* Ga2 Pd3 Y1 (space group #191): DFT-r2SCAN cell volume (Z = 1) 104.9 Å³
* Ruddlesden-Popper Sr3Fe2O6 (space group I4/mmm): SevenNet-0 (machine-learned potential) (remark: not the ground state) unit cell volume 316.0 Å³, number of atoms in the cell 22, volume per atom 14.37 Å³
* Ce1 Ge4 Rh6 (space group #187): DFT-r2SCAN unit cell volume (11 atoms) 171.4 Å³
* Ni1 S5 Sb2 Zn1 (space group #13): r2SCAN+rVV10 unit-cell volume (18 atoms) 410.8 Å³
* Nb2 O8 Ti1 W1 (space group #6): MACE-MPA-0 (machine-learned potential) conventional cell volume 143.9 Å³, number of atoms in the cell 12
* NaLaNiRuO6 (space group Pc): r2SCAN+U volume of the conventional unit cell 231.4 Å³, number of atoms in the cell 20
* S2 Sc1 Tl1 (space group #194): r2SCAN+rVV10 cell volume (8 atoms) 182.5 Å³
* Mo2CoNi (space group I4/mmm): SevenNet-0 (machine-learned potential) conventional cell volume (Z = 2) 105.2 Å³
* In1 Ni4 Zr1 (space group #216): DFT-r2SCAN conventional cell volume (Z = 4) 323.0 Å³
* MgSnSSe (space group R3m): DFT-PBE cell volume V (hexagonal axes) 279.7 Å³, number of atoms in the cell 12
* Hf3 In2 Tc1 (space group #123): DFT-r2SCAN cell volume 121.7 Å³, number of atoms in the cell 6, volume per atom 20.28 Å³
* Ag1 Al3 Y1 (space group #107): DFT-r2SCAN unit cell volume 195.9 Å³, number of formula units Z 2
* PdCrO4 (space group Cmcm): r2SCAN+rVV10 volume of the conventional unit cell (24 atoms) 318.2 Å³
* SiP (space group P63mc): rev-vdW-DF2 unit cell volume (4 atoms) 72.88 Å³, volume per atom 18.22 Å³
* Nb1 Sn1 Ti1 V1 (space group #129): DFT-r2SCAN volume of the conventional unit cell 138.7 Å³, number of formula units Z 2, volume per atom 17.34 Å³
* Ge3 S2 Se4 (space group #164): rVV10 unit cell volume 203.9 Å³, number of atoms in the cell 9, volume per atom 22.65 Å³
* As4 Si1 Sr4 (space group #218): r2SCAN+rVV10 unit-cell volume 2055 Å³, number of formula units Z 8
* Cd(OH)F·H2O (space group #8): r2SCAN+D4 conventional cell volume (Z = 2) 139.4 Å³
* Mg2SnHg3Se3Te3 (space group Cm): DFT-r2SCAN cell volume 768.8 Å³, number of formula units Z 2
* Cl6 Fe2 Ni1 (space group #5): r2SCAN+U+rVV10 unit cell volume 378.4 Å³, number of formula units Z 2, volume per atom 21.02 Å³
* Pt2SiGe3 (space group Pn-3m): rMS-RPBEl conventional cell volume 210.8 Å³, number of formula units Z 2, volume per atom 17.57 Å³
* Fe3Ni2 (space group C2/m): EAM (force field) cell volume V (Z = 2) 116.0 Å³
* S1 Sn4 Te5 (space group #12): DFT-r2SCAN unit cell volume 626.0 Å³, number of formula units Z 2
* Cu5Te2F (space group P4/mmm): r2SCAN+rVV10 conventional cell volume (Z = 1) 122.6 Å³